Q: What does PBEsol+DMFT give for MnGa in Cmcm (under +1.2% shear between [100] and [010])?
A: The long-time d-shell moment in the paramagnet (maximum over sites) is 3.129 μB and the largest instantaneous d-shell magnetic moment is 3.378 μB.

Task: estimate the PBEsol+DMFT result for Tl<sub>2</sub>MnFCl<sub>3</sub> in Immm (remark: not the ground state).
Answer: long-time d-shell moment in the paramagnet (maximum over sites) 4.881 μB and largest instantaneous d-shell magnetic moment 4.893 μB

Task: estimate the PBEsol+DMFT result for Sr<sub>2</sub>Au<sub>2</sub>CoO<sub>2</sub>S<sub>2</sub> in I4/mmm.
Answer: long-time d-shell moment in the paramagnet (maximum over sites) 2.799 μB and largest instantaneous d-shell magnetic moment 2.860 μB

Q: What does PBEsol+DMFT give for F at the O position (FO) (3-fold site) in Na<sub>2</sub>CoSnO<sub>4</sub> in P2/m (1 out of 16)?
A: The long-time d-shell moment in the paramagnet (maximum over sites) is 2.900 μB and the largest instantaneous d-shell magnetic moment is 2.919 μB.

Task: estimate the PBEsol+DMFT result for Mn<sub>4</sub>Co<sub>8</sub>PbSb<sub>3</sub> in Pm-3m.
Answer: long-time d-shell moment in the paramagnet (maximum over sites) 3.624 μB and largest instantaneous d-shell magnetic moment 3.757 μB

Q: What does PBEsol+DMFT give for Fe3Co3Pt in I4mm?
A: The long-time d-shell moment in the paramagnet (maximum over sites) is 2.269 μB and the largest instantaneous d-shell magnetic moment is 2.592 μB.

Task: estimate the PBEsol+DMFT result for Fe<sub>5</sub>GaSn<sub>2</sub> in Cmmm.
Answer: long-time d-shell moment in the paramagnet (maximum over sites) 2.162 μB and largest instantaneous d-shell magnetic moment 2.489 μB

Task: estimate the PBEsol+DMFT result for V<sub>2</sub>MoO<sub>6</sub> in P-31m.
Answer: long-time d-shell moment in the paramagnet (maximum over sites) 1.407 μB, largest instantaneous d-shell magnetic moment 1.975 μB and QP mass enhancement 3.305

Q: What does PBEsol+DMFT give for CoNb in Pm-3m?
A: The long-time d-shell moment in the paramagnet (maximum over sites) is 0.980 μB, the largest instantaneous d-shell magnetic moment is 1.765 μB and the QP mass enhancement is 2.696.

Task: estimate the PBEsol+DMFT result for MgHgMo2N4 in P-3m1.
Answer: long-time d-shell moment in the paramagnet (maximum over sites) 0.084 μB, largest instantaneous d-shell magnetic moment 1.671 μB and QP mass enhancement 1.056